DFT results

[r2SCAN+rVV10] 1L WS2 contacted by Rh (110): unrelaxed W_sep = 1.81 J/m^2, interfacial spacing = 2.15 angstrom, contact work function = 4.47 eV
[r2SCAN+rVV10] monolayer SnO on ZrSiTe: unrelaxed W_sep = 0.397 J/m^2, interfacial spacing = 2.81 angstrom, contact work function = 4.86 eV, shift of the vacuum level caused by the 2D overlayer = -0.598 eV
[r2SCAN+rVV10] 1L WSe2 contacted by VN (100): unrelaxed W_sep = 0.573 J/m^2, interfacial spacing = 3.00 angstrom, contact work function = 3.79 eV, shift of the vacuum level caused by the 2D overlayer = 0.151 eV
[r2SCAN+rVV10] 1L ZrNCl contacted by Cu (110): unrelaxed W_sep = 0.501 J/m^2, interfacial spacing = 2.47 angstrom, contact work function = 4.47 eV
[r2SCAN+rVV10] 1L phosphorene contacted by PtTe: unrelaxed W_sep = 0.334 J/m^2, interfacial spacing = 3.44 angstrom, contact work function = 4.76 eV, shift of the vacuum level caused by the 2D overlayer = 0.0731 eV
[r2SCAN+rVV10] 1L TiS3 contacted by Ti (11-20) (remark: the sheet didn't stay whole): unrelaxed W_sep = 6.414 J/m^2, interfacial spacing = 1.558 angstrom, contact work function = 3.263 eV, shift of the vacuum level caused by the 2D overlayer = 1.566 eV
[r2SCAN+rVV10] monolayer WSSe (S side down) on W(111) (remark: the sheet didn't stay whole): unrelaxed W_sep = 2.250 J/m^2, interfacial spacing = 1.819 angstrom, contact work function = 4.206 eV
[r2SCAN+rVV10] 1L MoTe2 contacted by Pd (100): unrelaxed W_sep = 1.735 J/m^2, interfacial spacing = 2.335 angstrom, contact work function = 5.180 eV, shift of the vacuum level caused by the 2D overlayer = -0.716 eV
[r2SCAN+rVV10] monolayer PtS2 on Pb(100): unrelaxed W_sep = 0.474 J/m^2, interfacial spacing = 2.883 angstrom, contact work function = 3.949 eV, shift of the vacuum level caused by the 2D overlayer = 1.036 eV
[r2SCAN+rVV10] 1L GeS contacted by Ir (110) (remark: the sheet didn't stay whole): unrelaxed W_sep = 3.823 J/m^2, interfacial spacing = 1.677 angstrom, contact work function = 4.820 eV